Within rSCAN, B2PSb (space group P-4m2) (at 6 GPa) is found to have an effective mass of electrons of 0.31 m_e.
SrMg₂N₂ (space group P-3m1, no. 164) was studied in GGA-PBEsol, where its effective mass of electrons equals 0.19 m_e.
Within PBE+D3(BJ), ordered Mg₀.₅Hg₀.₅S (space group P-4m2, no. 115) is found to have an effective mass of electrons of 0.15 m_e.
Within GGA-PBEsol, dolomite (CaMgC₂O₆) (at 3 GPa) is found to have an effective mass of electrons of 2.09 m_e.
Within GGA-PBEsol, AlB₂N₃ (space group I-4m2, no. 119) is found to have an effective mass of electrons of 0.43 m_e.
β-tin selenide was studied in r²SCAN, where its effective mass of electrons equals 0.19 m_e.
CsSnAs₃O₆ (space group R3, no. 146) was studied in r²SCAN, where its effective mass of electrons equals 1.56 m_e.
hydrophilite (calcium chloride) was studied in GGA-PBEsol, where its effective mass of electrons equals 0.89 m_e.